Simulation summary

Q: What does DFT-r2SCAN give for NbVAu (Fmm2)?
A: The electrons per atom (filled shells, Nb 4d) is 4.4, the band centre from the Fermi level (filled shells, Nb 4d) is -2.06 eV, the electrons per atom (filled shells, V 3d) is 3.9, the band centre from the Fermi level (filled shells, V 3d) is -1.43 eV, the electrons per atom (filled shells, Au 5d) is 9.6 and the band centre from the Fermi level (filled shells, Au 5d) is -5.34 eV.

Q: What does DFT-r2SCAN give for Co2WGa (P4/mmm)?
A: The electrons per atom (filled shells, Ga 4p) is 2.5 and the band centre from the Fermi level (filled shells, Ga 4p) is -4.78 eV.

Q: What does DFT-r2SCAN give for ZnAlSn (P4/nmm)?
A: The electrons per atom (filled shells, Zn 3d) is 9.9, the band centre from the Fermi level (filled shells, Zn 3d) is -8.01 eV, the electrons per atom (filled shells, Al 3p) is 2.4, the band centre from the Fermi level (filled shells, Al 3p) is -4.59 eV, the electrons per atom (filled shells, Sn 5s) is 1.7 and the band centre from the Fermi level (filled shells, Sn 5s) is -6.76 eV.

Q: What does DFT-r2SCAN give for Pt2PdSn (P4/mmm)?
A: The electrons per atom (filled shells, Pt 5d) is 9.1, the band centre from the Fermi level (filled shells, Pt 5d) is -3.28 eV, the electrons per atom (filled shells, Pd 4d) is 9.3, the band centre from the Fermi level (filled shells, Pd 4d) is -3.06 eV, the electrons per atom (filled shells, Sn 5s) is 1.4 and the band centre from the Fermi level (filled shells, Sn 5s) is -7.98 eV.

Task: estimate the DFT-r2SCAN result for Sc8Co2Ru (C2/m).
Answer: electrons per atom (filled shells, Sc 3d) 1.9, band centre from the Fermi level (filled shells, Sc 3d) -1.61 eV, electrons per atom (filled shells, Co 3d) 8.0, band centre from the Fermi level (filled shells, Co 3d) -1.89 eV, electrons per atom (filled shells, Ru 4d) 7.6 and band centre from the Fermi level (filled shells, Ru 4d) -2.13 eV

Task: estimate the DFT-r2SCAN result for La5Sn2O12 (C2/m).
Answer: electrons per atom (filled shells, La 5d) 1.1, band centre from the Fermi level (filled shells, La 5d) -1.68 eV, electrons per atom (filled shells, La 4f) 0.2, band centre from the Fermi level (filled shells, La 4f) -0.89 eV, electrons per atom (filled shells, Sn 5s) 0.7 and band centre from the Fermi level (filled shells, Sn 5s) -5.68 eV

Q: What does r2SCAN+rVV10 give for Na4Ce3PaSe8 (R-3m)?
A: The electrons per atom (filled shells, Ce 5d) is 1.8, the electrons per atom (filled shells, Ce 4f) is 1.2, the band centre from the Fermi level (filled shells, Ce 4f) is -0.98 eV, the electrons per atom (filled shells, Pa 6d) is 2.2, the electrons per atom (filled shells, Pa 5f) is 1.9 and the band centre from the Fermi level (filled shells, Pa 5f) is -1.04 eV.

Q: What does r2SCAN+rVV10 give for Rh2TeSeBr2 (Cm)?
A: The electrons per atom (filled shells, Rh 4d) is 8.1, the band centre from the valence band top (filled shells, Rh 4d) is -2.30 eV, the electrons per atom (filled shells, Te 5s) is 1.8, the band centre from the valence band top (filled shells, Te 5s) is -11.48 eV, the electrons per atom (filled shells, Te 5p) is 3.8 and the band centre from the valence band top (filled shells, Te 5p) is -3.21 eV.

Q: What does DFT-r2SCAN give for CuAg2In4 (C2/m)?
A: The electrons per atom (filled shells, In 5p) is 2.1 and the band centre from the Fermi level (filled shells, In 5p) is -3.29 eV.

Q: What does DFT-r2SCAN give for La3NiIn5 (P-62m)?
A: The electrons per atom (filled shells, In 5s) is 1.1, the band centre from the Fermi level (filled shells, In 5s) is -5.66 eV, the electrons per atom (filled shells, In 5p) is 2.1 and the band centre from the Fermi level (filled shells, In 5p) is -2.20 eV.

Task: estimate the DFT-r2SCAN result for UV2Al20 (Fd-3m).
Answer: electrons per atom (filled shells, Al 3p) 2.1 and band centre from the Fermi level (filled shells, Al 3p) -4.31 eV

Task: estimate the r2SCAN+U+rVV10 result for Tl2VBr5Cl (I4mm).
Answer: electrons per atom (filled shells, Tl 6s) 2.0, band centre from the valence band top (filled shells, Tl 6s) -3.44 eV, electrons per atom (filled shells, Tl 6p) 0.8, electrons per atom (filled shells, V 3d) 3.4, band centre from the valence band top (filled shells, V 3d) -2.51 eV and electrons per atom (filled shells, Br 4p) 5.3

Task: estimate the DFT-r2SCAN result for BaPdSeO6 (P312).
Answer: electrons per atom (filled shells, Ba 5p) 5.9, band centre from the valence band top (filled shells, Ba 5p) -10.57 eV, electrons per atom (filled shells, Pd 4d) 7.9, band centre from the valence band top (filled shells, Pd 4d) -3.56 eV, electrons per atom (filled shells, Se 4p) 1.4 and band centre from the valence band top (filled shells, Se 4p) -6.47 eV

Q: What does r2SCAN+rVV10 give for Np2AuSb4 (P-4m2)?
A: The electrons per atom (filled shells, Np 6d) is 2.5, the electrons per atom (filled shells, Np 5f) is 4.2, the band centre from the Fermi level (filled shells, Np 5f) is -0.72 eV, the electrons per atom (filled shells, Au 5d) is 9.6, the band centre from the Fermi level (filled shells, Au 5d) is -5.13 eV and the electrons per atom (filled shells, Sb 5s) is 1.6.

Task: estimate the DFT-r2SCAN result for TlCdF3 (R3c).
Answer: electrons per atom (filled shells, F 2p) 5.7 and band centre from the valence band top (filled shells, F 2p) -2.22 eV

Q: What does DFT-r2SCAN give for AmMoO5 (P21/c)?
A: The electrons per atom (filled shells, Am 6d) is 1.2, the band centre from the valence band top (filled shells, Am 6d) is -3.91 eV, the electrons per atom (filled shells, Am 5f) is 5.9, the band centre from the valence band top (filled shells, Am 5f) is -1.10 eV, the electrons per atom (filled shells, Mo 4d) is 3.4 and the band centre from the valence band top (filled shells, Mo 4d) is -4.90 eV.

Q: What does DFT-r2SCAN give for CuAu8Ge2 (C2/m)?
A: The electrons per atom (filled shells, Ge 4p) is 2.9 and the band centre from the Fermi level (filled shells, Ge 4p) is -4.33 eV.

Q: What does DFT-r2SCAN give for BeP2O6 (C2221)?
A: The electrons per atom (filled shells, P 3p) is 1.1, the band centre from the valence band top (filled shells, P 3p) is -5.84 eV, the electrons per atom (filled shells, O 2p) is 5.0 and the band centre from the valence band top (filled shells, O 2p) is -3.05 eV.

Task: estimate the DFT-r2SCAN result for AcPtAl2Ge (I4mm).
Answer: electrons per atom (filled shells, Al 3p) 2.0, band centre from the Fermi level (filled shells, Al 3p) -3.78 eV, electrons per atom (filled shells, Ge 4s) 1.3, band centre from the Fermi level (filled shells, Ge 4s) -8.71 eV, electrons per atom (filled shells, Ge 4p) 2.9 and band centre from the Fermi level (filled shells, Ge 4p) -3.08 eV

Q: What does r2SCAN+rVV10 give for C10H11ClN2OS (P-1)?
A: The electrons per atom (filled shells, C 2p) is 2.7, the band centre from the valence band top (filled shells, C 2p) is -5.11 eV, the electrons per atom (filled shells, H 1s) is 0.7, the band centre from the valence band top (filled shells, H 1s) is -6.11 eV, the electrons per atom (filled shells, O 2p) is 4.6 and the band centre from the valence band top (filled shells, O 2p) is -3.97 eV.

Task: estimate the r2SCAN+rVV10 result for TlNbO3 (R-3).
Answer: electrons per atom (filled shells, Tl 6s) 1.7, band centre from the valence band top (filled shells, Tl 6s) -3.49 eV, electrons per atom (filled shells, Tl 6p) 0.6, band centre from the valence band top (filled shells, Tl 6p) -3.68 eV, electrons per atom (filled shells, Nb 4d) 2.5 and band centre from the valence band top (filled shells, Nb 4d) -4.63 eV

Q: What does DFT-r2SCAN give for FeZn15 (P-6m2)?
A: The electrons per atom (filled shells, Fe 3d) is 7.0, the band centre from the Fermi level (filled shells, Fe 3d) is -2.53 eV, the electrons per atom (filled shells, Zn 3d) is 10 and the band centre from the Fermi level (filled shells, Zn 3d) is -8.06 eV.

Task: estimate the r2SCAN+rVV10 result for LaCeO2I2 (P4mm).
Answer: electrons per atom (filled shells, Ce 4f) 1.2, band centre from the valence band top (filled shells, Ce 4f) -0.48 eV, electrons per atom (filled shells, O 2p) 4.7, band centre from the valence band top (filled shells, O 2p) -4.68 eV, electrons per atom (filled shells, I 5p) 5.3 and band centre from the valence band top (filled shells, I 5p) -3.55 eV

Task: estimate the DFT-r2SCAN result for La2CoSn4 (Amm2).
Answer: electrons per atom (filled shells, Sn 5s) 1.4, band centre from the Fermi level (filled shells, Sn 5s) -7.31 eV, electrons per atom (filled shells, Sn 5p) 2.7 and band centre from the Fermi level (filled shells, Sn 5p) -2.36 eV